r2SCAN+U+rVV10 predicts that Mn2WO7 [P3] (remark: the magnetic order is undecided) has a net magnetic moment of 0.00 μB per formula unit. GGA-PBEsol gives Ba3GaTe4Br [I4/mcm] a magnetic moment per formula unit of 0.00 μB. r2SCAN+rVV10 gives the yttrium bismuth bromide YBiBr6 [R3, no. 146] a net moment of 0.00 μB/formula unit. r²SCAN predicts that Cs5Cd4As2Te2Br3 [P4/mmm, no. 123] has a magnetic moment per formula unit of 0.00 μB. r²SCAN gives EuHfO3Cl [C2/m, no. 12] a M_tot of 6.0 μB per formula unit. DFT-LDA gives MnGaSn intermetallic [I4/mmm, no. 139] (remark: other calculations of this phase find no net moment) a total spin moment of 1.91 μB/formula unit. r²SCAN gives Cu3SCl [Pm-3m] a magnetic moment of 0.00 μB/formula unit. r²SCAN predicts that Ti3SnO [Pm-3m] has a total magnetic moment of 3.4 μB/formula unit. GGA-PBE predicts that Cs6MgP2Te [R-3m, no. 166] has a magnetic moment of 0.00 μB per formula unit. r²SCAN gives the titanium vanadium oxide TiV2O7 [Pa-3, no. 205] a magnetic moment of 0.00 μB/formula unit. r²SCAN predicts that the cerium iridium boride CeIr2B2 [I4/mmm, no. 139] has a total spin moment per formula unit of 0.91 μB. r²SCAN gives VAu6Zn [P4/mmm] a magnetic moment per formula unit of 0.00 μB. r²SCAN gives Np2TcIr3P4 [P-4m2] a net magnetisation per formula unit of 0.00 μB. r²SCAN gives TaMnIr2 intermetallic [Fm-3m, no. 225] a net magnetisation per formula unit of 5.63 μB. r²SCAN predicts that the uranium iron silicide U6Fe16Si7 [Fm-3m, no. 225] has a total magnetic moment of 20.26 μB per formula unit. GGA-PBE predicts that the copper scandium zirconium selenide CuScZrSe4 [Imma, no. 74] has a M_tot of 0.00 μB per formula unit. r²SCAN predicts that Ba3Ti3O6(BO3)2 [P31m, no. 157] has a total spin moment of 0.00 μB/formula unit. r²SCAN gives MnRu4Ir intermetallic [Pm, no. 6] (remark: another spin order may be lower) a magnetic moment of 1.88 μB/formula unit. r²SCAN gives the cerium platinum silicide CePt2Si [Cmcm, no. 63] a net magnetisation per formula unit of 0.00 μB. r2SCAN+rVV10 predicts that the tin tantalum telluride SnTa4Te4 [P4/mcc, no. 124] has a magnetic moment of 0.00 μB/formula unit. r2SCAN+rVV10 gives Ti2SiS5 [P1, no. 1] a total magnetic moment of 0.1 μB per formula unit. r2SCAN+U gives TlV(SO4)2 [R-3, no. 148] a net magnetisation per formula unit of 2.00 μB. r²SCAN predicts that PdSb2O6 [P42/mnm] has a magnetic moment of 0.00 μB/formula unit. r²SCAN predicts that the potassium copper oxide K6Cu2O5 [C2/m, no. 12] has a net moment per formula unit of 0.00 μB. r2SCAN0 predicts that rutile FeF2 has a M_tot of 0.00 μB per formula unit. GGA-PBEsol predicts that the vanadium nickel silicide VNiSi [F-43m, no. 216] (remark: another spin order may be lower) has a magnetic moment of 0.81 μB per formula unit. HSE predicts that the cesium lithium hafnium oxide Cs2Li2HfO4 [C2/m, no. 12] has a net magnetic moment of 0.00 μB per formula unit. HSE predicts that the beryllium palladium sulfide Be3PdS4 [P4_2/mmc, no. 131] has a magnetic moment of 0.00 μB/formula unit. r²SCAN predicts that V4BS8 [F-43m, no. 216] has a magnetic moment of 5.00 μB per formula unit. r²SCAN gives NdZn11 intermetallic [Pm-3m, no. 221] (remark: 4f moments left out) a magnetic moment of 0.00 μB per formula unit. r2SCAN+rVV10 predicts that the barium titanium oxide BaTiO3 [C222_1, no. 20] has a net moment per formula unit of 0.00 μB. r2SCAN+U gives the magnesium manganese chloride MgMnCl4 [P2_12_12, no. 18] a total spin moment per formula unit of 0.00 μB.